{"formula": "RbKNaSb", "sg": "P-6m2", "xc": "PET-MAD-S 1.6+D3(BJ) (machine-learned potential)", "unit cell volume (Z = 2) [Å³]": 308.8}